DFT results

| Compound | Space group | Theory | Static index of refraction (electronic only) | Electronic dielectric constant | Refractive index at a wavelength of 589 nm | Birefringence in the long-wavelength limit | Birefringence Δn at 589 nm | Abbe no. |
|---|---|---|---|---|---|---|---|---|
| potassium cerium indium chloride K2CeInCl8 | P2/m | r2SCAN+U shifted to the HSE06 gap | 1.62 | 2.63 | 1.64 | 0.064 | 0.069 | 45 |
| rubidium sodium iodide Rb4NaI5 | R-3m | r2SCAN+rVV10 shifted to the HSE06 gap | 1.73 | 2.99 | 1.77 | 0.004 | 0.005 | 27 |